Computed values

crystal, symmetry, theory, result
HfFeRuAl, F-43m, r2SCAN, nearest neighbours (Fe–Al) 2.68 Å; nearest neighbours (Hf–Fe) 2.68 Å; nearest neighbours (Ru–Al) 2.68 Å
monoclinic Y(SeO3)F, P21/c, r2SCAN, nearest neighbours (Se–O) 1.68 Å; nearest neighbours (Y–F) 2.20 Å
triclinic C12H12N10NiO4S2, P-1, r2SCAN+rVV10, nearest neighbours (Ni–N) 2.01 Å
AlNSBr3, P21/c, r2SCAN+rVV10, nearest neighbours (N–S) 1.66 Å; nearest neighbours (Al–N) 1.94 Å; nearest neighbours (Al–Br) 2.26 Å
rhombohedral Cr4SnSe8, R-3m, r2SCAN, nearest neighbours (Cr–Se) 2.53 Å; nearest neighbours (Sn–Se) 2.81 Å
orthorhombic Ti4Fe3Co, Pmmm, r2SCAN, nearest neighbours (Ti–Fe) 2.55 Å; nearest neighbours (Ti–Co) 2.57 Å
hexagonal TaRhGa, P63/mmc, r2SCAN, nearest neighbours (Rh–Ga) 2.56 Å; nearest neighbours (Ta–Ta) 2.66 Å
rhombohedral Na4Y3InSe8, R-3m, r2SCAN+rVV10, nearest neighbours (In–Se) 2.80 Å; nearest neighbours (Y–Se) 2.85 Å; nearest neighbours (Na–Se) 2.98 Å